Computed values

FeNbO3 (Pnma); r2SCAN+U; cell volume V: 222.6 Å³; number of atoms in the cell: 20
ordered ScTe0.5S0.5 (P63/mmc, #194); r²SCAN; cell volume V: 168.5 Å³; number of atoms in the cell: 8; volume per atom: 21.06 Å³
SiC (Imm2, #44); Tersoff (force field); cell volume V: 213.2 Å³; number of atoms in the cell: 20; volume per atom: 10.66 Å³
CsCo2P2 (I4/mmm, #139); GAM; cell volume V: 203.6 Å³; number of formula units Z: 2; volume per atom: 20.36 Å³